r²SCAN+rVV10 gives a-Sb$_{47}$Te$_{38}$Ge$_{15}$ (remark: a learned potential made the glass) a harmonic heat capacity at 100 K of 0.175 kJ/(kg K), a harmonic heat capacity at 150 K of 0.194 kJ/(kg K), a harmonic heat capacity at 200 K of 0.202 kJ/(kg K), a harmonic heat capacity at 250 K of 0.206 kJ/(kg K), a harmonic heat capacity at 300 K of 0.209 kJ/(kg K) and a harmonic heat capacity at 400 K of 0.211 kJ/(kg K).
r²SCAN shifted to the HSE06 gap gives TlCaP$_{3}$O$_{9}$ (space group P-6c2, No. 188) a zero-frequency electronic refractive index of 1.63, an ion-clamped dielectric constant of 2.67, an index of refraction n for 589 nm light of 1.65, a Δn (long-wavelength limit) of 0.026, a birefringence (λ = 589 nm) of 0.028 and an Abbe number of 51.
PET-OMAD-S (machine-learned potential) gives lithium silver aluminum telluride (Li$_{2}$AgAl$_{3}$Te$_{6}$) (space group P31m, No. 157) a VRH shear modulus G of 11.94 GPa, an aggregate Young's modulus Y (VRH) of 32.69 GPa, a largest normal-mode wavenumber at the simulation cell's Brillouin-zone center of 343.6 cm^-1, a formation energy referenced to the P3m1 phases of AgAlTe$_{2}$ and LiAlTe$_{2}$ of -1.81 meV atom⁻¹, a ν$_{VRH}$ of 0.369 and a longitudinal sound velocity v$_{l}$ (polycrystalline) of 3.345 km s⁻¹.
HSE06 + spin-orbit coupling predicts that holes in AlVO4 (space group C2/m) has a (PF/τ)_max (300 K) of 24 ×10¹⁰ W/(m K² s), a (PF/τ)_max (600 K) of 35 ×10¹⁰ W/(m K² s) and a (PF/τ)_max (900 K) of 41 ×10¹⁰ W/(m K² s).
PET-OMAD-S+D3(BJ) (machine-learned potential) gives SbOCl$_{2}$Br (space group C2/m, No. 12) a V/N of 22.6 Å^3/atom.
r²SCAN+U+rVV10 gives C$_{14}$H$_{18}$N$_{2}$Ni$_{2}$O$_{14}$ (space group P-1, No. 2) a shear modulus μ of 16.5 GPa, a Young's modulus of elasticity of 42.4 GPa, a Poisson coefficient of 0.29, a volumetric mass density of 2.07 g/cm³, a bulk modulus of elasticity of 25.7 GPa and a universal anisotropy index A^U of 6.1.
r²SCAN + spin-orbit coupling gives electrons in K2Pt(IO3)6 (space group R-3) (remark: The electrons are so heavy that they may hop rather than move in bands, which the calculation assumes) a thermopower at 300 K for a doping level of 1e+18 cm⁻³ of -760 uV/K, a thermopower at 300 K for a doping level of 1e+19 cm⁻³ of -562 uV/K, a thermopower at 300 K for a doping level of 1e+20 cm⁻³ of -364 uV/K and a thermopower at 300 K for a doping level of 1e+21 cm⁻³ of -164 uV/K.
HSE06 gives FrLiSO3·2H2O (space group Cm) a calculated min. direct gap of 6.05 eV, a calculated E$_{gap}$ with SO coupling of 5.54 eV and a calculated lowest direct energy gap with spin–orbit effects of 6.04 eV.
HSE06 gives CsCl-type BaTe ((001)-plane biaxial strain: -1%) a calculated direct gap E$_{g}$,dir of 1.667 eV.
r²SCANh predicts that lanthanum bismuth tantalum oxide (La$_{12}$Bi$_{3}$TaO$_{28}$) (space group C2/m, No. 12) has a V/N of 15.7 Å^3/atom.
r²SCAN predicts that Ge2N3H (space group Cmc21) has an effective mass of holes in the c direction of 1.7 m₀, a hole effective mass along [010] of 1.9 m₀ and a hole effective mass along a of 1.9 m₀.
r²SCAN gives AgCu2PSe4 (space group I-42m) a calculated E$_{g}$ of 0.53 eV.
r²SCAN+rVV10 gives intermetallic V$_{4}$Cr(10-11) (space group R-3m, No. 166) (film 3.4 angstroms in thickness) a vacuum work function of 3.76 eV.
LDA gives Bi$_{3}$SbS$_{4}$Br$_{4}$ (space group P1, No. 1) ((100)-plane biaxial strain: +1.2%) a calculated E$_{g}$ of 1.17 eV.
PBEsol predicts that manganese zinc scandium selenide (MnZnSc$_{4}$Se$_{8}$) (space group F-43m, No. 216) has a total magnetic moment per atom of 0.36 Bohr magnetons per atom.
r²SCAN gives intermetallic Ca$_{2}$LaGa$_{6}$ (space group P6/mmm, No. 191) an ε$_{2}$^inter(0.5 eV) of 41, an ε$_{2}$^inter(0.75 eV) of 23, an ε$_{2}$^inter(1 eV) of 24, an ε$_{2}$^inter(1.25 eV) of 21, an ε$_{2}$^inter(1.5 eV) of 23 and an ε$_{2}$^inter(2 eV) of 15.
HSE06 + spin-orbit coupling gives holes in NaBS2 (space group R-3c) a thermopower at 900 K for a doping level of 1e+18 cm⁻³ of 691 uV/K, a thermopower at 900 K for a doping level of 1e+19 cm⁻³ of 493 uV/K, a thermopower at 900 K for a doping level of 1e+20 cm⁻³ of 298 uV/K and a thermopower at 900 K for a doping level of 1e+21 cm⁻³ of 121 uV/K.
r²SCAN predicts that Y2Pd3ZnGa4 (space group P-4m2) has an electric field gradient (EFG) V$_{zz}$ at yttrium nuclei of 4.52 ×10²¹ V/m², a quadrupole asymmetry parameter for yttrium of 0.10, an electric field gradient (EFG) V$_{zz}$ at zinc nuclei of -0.69 ×10²¹ V/m², a quadrupole asymmetry parameter for zinc of 0.00, a Zn quadrupolar coupling constant C$_{Q}$ (absolute value) of 2.05 MHz and a maximum zinc nuclear quadrupole resonance (NQR) frequency of 0.615 MHz.
r²SCAN predicts that schreibersite (Fe$_{3}$P) has a single-crystal elastic constant C11 of 245 GPa, a single-crystal elastic constant C12 of 175 GPa, a single-crystal elastic constant C13 of 120 GPa, a single-crystal elastic constant C33 of 286 GPa, a single-crystal elastic constant C44 of 83.7 GPa and a single-crystal elastic constant C66 of 109 GPa.
r²SCAN gives ThFeAsN (space group P4/nmm) (at 300 K) a lattice contribution to the thermal conductivity along a within one grain of size 100 nm of 12 W/m-K, a lattice thermal conductivity along the b axis within a single 100 nm grain of 12 W/m-K and an intragranular κ$_{lat}$ along the c axis (grain size 100 nm) of 1.5 W/m-K.
r²SCAN+rVV10 predicts that La6Sn2GeTe3 (space group C2/m) has a ΔE$_{f}$ of -1.44 eV per atom.
PBEsol gives iron cobalt boride (Fe$_{2}$CoB$_{2}$) (space group Immm, No. 71) (external pressure of 10 GPa) a density of states within about 0.2 eV of the Fermi energy of 0.758 states/eV per atom, a spin polarisation near the Fermi level of -26.10 %, a largest single-site spin moment (m$_{max}$) of 1.556 Bohr magnetons, an E$_{MAE}$ (easy axis > 0) of -0.053 meV atom⁻¹, a magneto-crystalline anisotropy energy (MAE) per volume (positive values favour an easy axis) of -1.055 MJ/m³ and an orbital magnetic moment of the most magnetic element of 0.030 Bohr magnetons.
r²SCAN gives CuScSnSe$_{2}$S (space group Cmcm, No. 63) a calculated min. direct gap of 1.46 eV and a calculated E$_{gap}$ with SO coupling of 1.04 eV.
Experiment gives Sr3SnO (Pm-3m) a density of 4.78 g/cm³ (perovskite type). r²SCAN+rVV10 gives inverse perovskite Sr$_{3}$SnO a shear modulus μ of 41.6 GPa, a Young's modulus of elasticity of 98.0 GPa, a Poisson coefficient of 0.18, a volumetric mass density of 4.91 g/cm³, a bulk modulus of elasticity of 50.9 GPa and a universal anisotropy index A^U of 0.00.